Crystal  Symmetry  Functional  Remark  Result
Al₃Ir₂RhZr₃  P-62m  r2SCAN meta-GGA  -  elastic constant (C11) 255 GPa; elastic constant (C12) 114 GPa; elastic constant (C13) 153 GPa; elastic constant (C33) 194 GPa; elastic constant (C44) 91.6 GPa
orthorhombic ZnSb  Pbca  r2SCAN meta-GGA  -  elastic constant (C11) 99.6 GPa; elastic constant (C12) 32.8 GPa; elastic constant (C13) 32.7 GPa; elastic constant (C22) 112 GPa; elastic constant (C23) 28.4 GPa; elastic constant (C33) 100 GPa
Zn₂Pd₂Ba  Fddd  r2SCAN meta-GGA  -  elastic constant (C11) 53.6 GPa; elastic constant (C12) 50.1 GPa; elastic constant (C13) 29.0 GPa; elastic constant (C22) 100 GPa; elastic constant (C23) 75.6 GPa; elastic constant (C33) 79.1 GPa
C12H14Cl4CuF2N2  P21/c  r²SCAN+rVV10  -  elastic constant (C44) 9.4 GPa; elastic constant (C55) 7.2 GPa; elastic constant (C66) 6.7 GPa; elastic constant (C15) 3.7 GPa; elastic constant (C25) 1.2 GPa; elastic constant (C35) 1.6 GPa
MnCrB  C2/m  r2SCAN meta-GGA  -  elastic constant (C44) 210 GPa; elastic constant (C55) 174 GPa; elastic constant (C66) 176 GPa; elastic constant (C15) 5.4 GPa; elastic constant (C25) -19.0 GPa; elastic constant (C35) -3.3 GPa
Cu2Au4Zn3  C2/m  r2SCAN meta-GGA  -  elastic constant (C11) 164 GPa; elastic constant (C12) 132 GPa; elastic constant (C13) 124 GPa; elastic constant (C22) 159 GPa; elastic constant (C23) 125 GPa; elastic constant (C33) 159 GPa
CrBiGeO₅  P-1  r²SCAN+U  -  elastic constant (C45) 13.5 GPa; elastic constant (C46) 11.1 GPa; elastic constant (C56) 10.5 GPa
Pt₁₂TiSc₃  P4/mmm  r2SCAN meta-GGA  -  elastic constant (C11) 334 GPa; elastic constant (C12) 178 GPa; elastic constant (C13) 175 GPa; elastic constant (C33) 334 GPa; elastic constant (C44) 123 GPa; elastic constant (C66) 123 GPa
Ga₆Zn₂Ag₃  R-3m  r2SCAN meta-GGA  -  elastic constant (C11) 87.8 GPa; elastic constant (C12) 67.5 GPa; elastic constant (C13) 58.8 GPa; elastic constant (C33) 169 GPa; elastic constant (C44) 25.2 GPa; elastic constant (C14) 11.1 GPa
AlAg₂F₅  Cmcm  r2SCAN meta-GGA  elastically unstable  elastic constant (C44) 15.3 GPa; elastic constant (C55) 5.6 GPa; elastic constant (C66) -17.1 GPa
Al₂NbZr₃C₂  P3m1  r2SCAN meta-GGA  -  elastic constant (C11) 277 GPa; elastic constant (C12) 63.2 GPa; elastic constant (C13) 88.3 GPa; elastic constant (C33) 246 GPa; elastic constant (C44) 109 GPa; elastic constant (C14) -0.1 GPa
C12H19Cl3O2  P21  r²SCAN+rVV10  -  elastic constant (C11) 16.2 GPa; elastic constant (C12) 5.2 GPa; elastic constant (C13) 7.6 GPa; elastic constant (C22) 17.6 GPa; elastic constant (C23) 3.4 GPa; elastic constant (C33) 20.2 GPa
SnLa₂Sb  Cmcm  r²SCAN+rVV10  -  elastic constant (C44) 16.5 GPa; elastic constant (C55) 66.4 GPa; elastic constant (C66) 23.0 GPa
CsYHgSe3  Cmcm  r²SCAN+rVV10  -  elastic constant (C11) 63.8 GPa; elastic constant (C12) 16.8 GPa; elastic constant (C13) 12.3 GPa; elastic constant (C22) 36.6 GPa; elastic constant (C23) 11.7 GPa; elastic constant (C33) 83.6 GPa
Cu4Au3Zn4  Immm  r2SCAN meta-GGA  -  elastic constant (C11) 163 GPa; elastic constant (C12) 142 GPa; elastic constant (C13) 116 GPa; elastic constant (C22) 142 GPa; elastic constant (C23) 130 GPa; elastic constant (C33) 200 GPa
CrTaSi₄  C2/m  r2SCAN meta-GGA  -  elastic constant (C11) 444 GPa; elastic constant (C12) 120 GPa; elastic constant (C13) 71.0 GPa; elastic constant (C22) 267 GPa; elastic constant (C23) 172 GPa; elastic constant (C33) 348 GPa